Co$_{3}$Sc$_{2}$Si (R$\bar{3}$m) by DFT (r2SCAN) → real part of the dielectric function at 633 nm -5.4, imaginary part of the dielectric function at 633 nm 20
SnRh$_{5}$Y$_{2}$B$_{2}$ (P4/mbm) by DFT (r2SCAN) → real part of the dielectric function at 633 nm 6.1, imaginary part of the dielectric function at 633 nm 18